Calculated properties

MACE-MPA-0 (machine-learned potential) run on ScTaFe4 [F-43m], neutral N interstitial, 24-atom cell, from the pure elements finished: defect formation enthalpy ΔH_f = -0.40 eV
SCAN+rVV10 run on Ru₂Rh₃CoAl₆ [I4/mmm, No. 139], V_Rh× (8-fold site), 24-atom simulation cell, with respect to the elemental phases (remark: doubtful: it includes the strain energy of another functional's geometry) finished: defect formation enthalpy ΔH_f = 3.47 eV
WC run on Sr2Au4InGa3 [P-4m2], neutral Au interstitial, 30-atom cell, from the pure elements (remark: doubtful: it includes the strain energy of another functional's geometry) finished: defect formation enthalpy ΔH_f = 0.84 eV
r²SCAN run on L12 Fe3Pt [Pm-3m], neutral Fe vacancy, Fe-rich finished: defect formation enthalpy ΔH_f = 1.28 eV
HSE06 run on ScHfN₂ [P6₃/mmc, No. 194], V_N×, 32-atom simulation cell, with respect to the elemental phases (remark: doubtful: it includes the strain energy of another functional's geometry) finished: defect formation enthalpy ΔH_f = 3.81 eV
r²SCAN run on FeRh₄CuIn₂ [P4/mmm, No. 123], V_Cu×, Cu-rich finished: defect formation enthalpy ΔH_f = 1.46 eV
r²SCAN run on Co₄NiSi₅ [P4/m, No. 83], Si_Co×, 30-atom simulation cell, with respect to the elemental phases (remark: doubtful: the run may have ended in a false, metastable or unconverged electronic or spin state) finished: defect formation enthalpy ΔH_f = 3.35 eV
PBEsol run on TiVO₃ [R3c, No. 161], v_Ti×, 40-atom simulation cell, with respect to the elemental phases (remark: doubtful) finished: defect formation enthalpy ΔH_f = 4.23 eV
r²SCAN run on ordered CdS₀.₂Se₀.₈ [I4̄, No. 82], Seᵢ×, 30-atom simulation cell, with respect to the elemental phases finished: defect formation enthalpy ΔH_f = 1.60 eV
HSE06 run on BaSrPdAg [F-43m], neutral Ba vacancy, 32-atom cell, from the pure elements (remark: doubtful: it includes the strain energy of another functional's geometry) finished: defect formation enthalpy ΔH_f = 1.59 eV
r²SCAN run on Au₄Ag₇ [P6̄m2, No. 187], Au_Ag× (11-fold site), Au-rich limit, 33-atom supercell finished: defect formation enthalpy ΔH_f = -0.03 eV
LDA run on Y₂I₃ [C2/m, No. 12], V_Y× (9-fold site), I-rich limit, 30-atom supercell (remark: doubtful: it includes the strain energy of another functional's geometry) finished: defect formation enthalpy ΔH_f = -1.39 eV
rVV10 run on TiAl2Cl8 [C2/c], neutral Ti vacancy, 44-atom cell, from the pure elements finished: defect formation enthalpy ΔH_f = 0.95 eV
r²SCAN run on TiW [Amm2, No. 38], V_Ti×, Wyckoff position 4d at (0, 0.23, 0.74), in the Ti-rich limit finished: defect formation enthalpy ΔH_f = 2.98 eV
PET-OMat-S (machine-learned potential) run on Ta₃Fe [Pm3̄n, No. 223], Ta_Fe×, Fe-rich limit, 32-atom supercell finished: defect formation enthalpy ΔH_f = 0.63 eV
MS0 run on bismuth(III) selenide [R3̄c, No. 167], Oᵢ×, Se-rich limit, 30-atom supercell (remark: doubtful: it includes the strain energy of another functional's geometry) finished: defect formation enthalpy ΔH_f = -0.54 eV
MACE-MPA-0 (machine-learned potential) run on Ni₂Se₃ [R3̄c, No. 167], V_Se×, Ni-rich limit, 30-atom supercell finished: defect formation enthalpy ΔH_f = 0.48 eV
r2SCAN+U run on Ca₂MnGaO₅ [Ima2, No. 46], V_O×, 8c site (0.01, 0.75, 0.24), under O-rich conditions finished: defect formation enthalpy ΔH_f = 3.55 eV
MACE-MPA-0 (machine-learned potential) run on Sr₃AuIn₃Ge₂ [P31m, No. 157], V_Sr×, 27-atom simulation cell, with respect to the elemental phases finished: defect formation enthalpy ΔH_f = 2.34 eV
r²SCAN run on CaAlO(BO₃) [Ccc2, No. 37], V_O×, O-rich finished: defect formation enthalpy ΔH_f = 6.31 eV
r²SCAN run on ordered Ba₀.₅Ca₀.₅Ga₂O₄ [Imm2, No. 44], V_Ca×, Ca-rich finished: defect formation enthalpy ΔH_f = 10.54 eV
PBEsol run on La2Rh3ZnSi4 [P-4m2], neutral Zn-on-Si antisite (site 1 of 3), 40-atom cell, from the pure elements finished: defect formation enthalpy ΔH_f = 1.27 eV
r2SCAN+rVV10 run on Ba₃In₂P₄ [C2/c, No. 15], V_P×, 8f site at (0.16, 0.09, 0.57), P-rich conditions finished: defect formation enthalpy ΔH_f = 2.17 eV
r²SCAN run on Y₃Pt₄Ge₆ [P2₁/m, No. 11], V_Ge×, Wyckoff 2e, x = 0.38, y = 0.25, z = 0.5, germanium-rich growth conditions finished: defect formation enthalpy ΔH_f = 0.58 eV